DFT results

SrCoSi6 (P4/mmm)
functional: r2SCAN meta-GGA
volume: 16.3 Å³ per atom